FeNiRhGa [F-43m]; r2SCAN meta-GGA; permittivity at 633 nm (ε1) 9.1; permittivity at 633 nm (ε2) 21